DFT results

PET-OMat-S (machine-learned potential) gives hexagonal TiNb5 (P-6m2, no. 187) a conventional cell volume (Z = 1) of 110.6 Å³. PBEsol predicts that monoclinic In2GeSiO7 (Cm, no. 8) has a cell volume V of 273.9 Å³ and a number of atoms in the cell of 22. r2SCAN predicts that monoclinic ordered In1.75Ga0.25O3 (C2/c, no. 15) has a cell volume of 1014 Å³ and a number of atoms in the cell of 80. PBEsol predicts that TiTaCN (P4/mmm) has a cell volume V (Z = 1) of 40.75 Å³ and a volume per atom of 10.19 Å³. PET-MAD-S 1.6 (machine-learned potential) predicts that Cu4SiGeTe6 (Cm) has a unit-cell volume (24 atoms) of 636.0 Å³. PBEsol gives cubic KLuRuH6 (F-43m, no. 216) a unit cell volume (Z = 4) of 363.1 Å³. GAM gives orthorhombic Hf4TiPt3 (Cmmm, no. 65) a unit-cell volume of 298.3 Å³ and a number of atoms in the cell of 16. PBEsol gives BaNiSn3 (I4mm) a unit-cell volume (10 atoms) of 248.1 Å³. RPBE+D3 gives 4H-SiC (P63mc, no. 186) a cell volume V (Z = 4) of 83.44 Å³. PBE+U gives cubic Gd6Fe7Pt16 (Fm-3m, no. 225) a volume of the conventional unit cell of 2029 Å³ and a number of atoms in the cell of 116. r2SCAN gives HfZrRhZn (P4mm) a conventional cell volume (Z = 1) of 71.04 Å³. SCAN predicts that hexagonal Hf2Zr3TiN6 (P-62m, no. 189) has a unit-cell volume (12 atoms) of 137.1 Å³ and a volume per atom of 11.43 Å³. vdW-DF-cx predicts that tetragonal NaTl2NbSe4 (I-42m, no. 121) has a unit cell volume of 461.1 Å³, a number of formula units Z of 2 and a volume per atom of 28.82 Å³. r2SCAN-L gives trigonal Cd5MgSe4Te2 (P3m1, no. 156) a volume of the conventional unit cell (12 atoms) of 368.7 Å³ and a volume per atom of 30.72 Å³. PBEsol predicts that monoclinic Ge2SSeTe2 (P2, no. 3) has a unit cell volume of 350.6 Å³ and a number of formula units Z of 2. PBE+D3 predicts that tetragonal SnMgO2 (P4/nmm, no. 129) has a volume of the unit cell of 122.7 Å³ and a number of formula units Z of 2. r2SCAN gives hexagonal BaNi3Sn2 (P63/mmc, no. 194) a conventional cell volume of 249.4 Å³ and a number of formula units Z of 2. EAM (force field) gives rhombohedral PdNi3 (R-3m, no. 166) a cell volume (hexagonal axes) of 145.2 Å³ and a number of atoms in the cell of 12. PBEsol predicts that CuO (P63mc) has a unit-cell volume (4 atoms) of 44.06 Å³ and a volume per atom of 11.02 Å³. r2SCAN gives pyrochlore Y2Ge2O7 (Fd-3m) a cell volume (88 atoms) of 979.4 Å³ and a volume per atom of 11.13 Å³. PBEsol predicts that rhombohedral InAlAsSb (R3m, no. 160) has a cell volume V (hexagonal axes) of 342.5 Å³, a number of formula units Z of 3 and a volume per atom of 28.54 Å³. PBEsol gives tetragonal Ti4RuCo4Ni (P4/mmm, no. 123) a volume of the unit cell (Z = 1) of 123.8 Å³. r2SCAN gives tetragonal Ga8Si (P42/n, no. 86) a unit-cell volume (18 atoms) of 344.0 Å³ and a volume per atom of 19.11 Å³. r2SCAN gives SC16 GaAs (Pa-3, no. 205) a volume of the conventional unit cell (Z = 8) of 337.3 Å³.